First-principles data

Within DFT (r2SCAN), the In 3d core level of ordered In0.875Al0.125Sb (F-43m) (reference: indium, in space group 139) is found to have a BE relative to the VBM of 444.10 eV, a core-level shift (CLS) of 0.20 eV, an initial-state term of the binding energy shift ΔEB of -0.20 eV and a screening correction to the initial-state core-level shift of 0.40 eV. Within r2SCAN with HSE06 band edges, a silicon atom occupying a nitrogen lattice site in 3R β-copper(I) thiocyanate (R3m) (at the chemical potentials of the host's decomposition phases) is found to have a defect formation energy E^f for a mid-gap Fermi level of 5.82 eV. bcc Nb(110) on top of orthorhombic Sb2S3(100) was studied in r2SCAN+rVV10, where its closest atomic contact across the interface equals 2.38 Å and its interface dipole equals -0.16 eV. Within HSE03, a (11-20) slab of CoAl (cobalt aluminide) (P3m1) (6.7 Å thin film) is found to have a net spin moment of 0.88 Bohr magnetons per atom. Within DFT (r2SCAN), the Mn-Rh-Ga compound MnRhGa2 (P4/mmm) is found to have a Mn 3d partial density of states at the Fermi level per eV per Mn atom of 0.58, a Rh 4d partial density of states at the Fermi level per eV per Rh atom of 0.35, a Ga 4s partial density of states at the Fermi level per eV per Ga atom of 0.040 and a Ga 4p partial density of states at the Fermi level per eV per Ga atom of 0.19. Within r2SCAN+rVV10, rubidium potassium magnesium chloride (Rb3K3MgCl8) (R-3m) is found to have a rubidium 4p occupation number per atom of 6.0, an occupied Rb 4p band center relative to the valence band maximum of -8.33 eV, a potassium 3p occupation number per atom of 6.0, an occupied K 3p band center relative to the valence band maximum of -10.94 eV, a chlorine 3p occupation number per atom of 5.8 and an occupied Cl 3p band center relative to the valence band maximum of -0.64 eV. Sr2CuO3 (distrontium cuprate) (Immm) ((010) plane strained biaxially by -2%) was studied in DFT (PBEsol) (remark: without LO-TO splitting), where its highest phonon wavenumber at q = 0 (without LO–TO splitting) equals 530 cm-1. Within r2SCAN+rVV10, C15H19ClO3 (P-1) is found to have an energy above hull (E_hull) of 155 meV atom⁻¹, a cohesion energy of 4.72 eV atom⁻¹ and a D_calc of 1.32 g/cm^3.